We ran DFT-r2SCAN on orthorhombic LaLuO<sub>3</sub>(010) (outermost layer a half-occupied layer of LaO, subsurface O, from the bulk band edges) and found that its surface electron affinity χ is -0.7 eV. We ran DFT-HSE06 on Gd<sub>3</sub>O<sub>6</sub>Sc(11-20) (R-3, no. 148) (outermost layer a half-occupied layer of Gd, subsurface O, from the bulk band edges) and found that its surface electron affinity χ is -1.6 eV. We ran DFT-HSE06 on BaNi<sub>2</sub>O<sub>8</sub>P<sub>2</sub>(01-12) (R-3, no. 148) (outermost layer O, subsurface Ni, from the bulk band edges) and found that its surface electron affinity χ is 2.0 eV. When AgAlSeTe(010) (Cc, no. 9) (outermost layer AlSe, subsurface AgTe, from the bulk band edges) is calculated with r²SCAN+rVV10, the surface electron affinity χ is 4.0 eV.